Computed values

crystal & symmetry & method & cohesive energy from auxiliary-field quantum Monte Carlo [eV atom⁻¹] & relative correlation contribution to the cohesive energy [%] & experimental value \\
\hline
antifluorite Li$_2$Te & Fm$\bar{3}$m & AFQMC on cohesion (with the RPA's size correction) & 3.112 & 32 & cohesive energy = 2.97 eV per atom (heats of formation) \\